Simulation summary

| Formula | Case | Method | Remark | Total DOS mass md* at T = 300 K [mₑ] | Effective density of states N_eff at 300 K [×10¹⁹ per cm³] | Modelled thermopower at 300 K for a carrier density of 1 × 10¹⁸ cm⁻³ [μV K⁻¹] | Modeled maximum power factor at 300 K [μW/(cm K²)] | High-frequency relative permittivity | Static dielectric constant |
|---|---|---|---|---|---|---|---|---|---|
| zincblende aluminium phosphide | mobile holes (h⁺) | PBEsol on HSE06 bands + spin-orbit coupling | The power factor isn't converged with the carriers' mesh of wavevectors | 1.6 | 4.9 | 520 | 30 | 7.30 | 9.5 |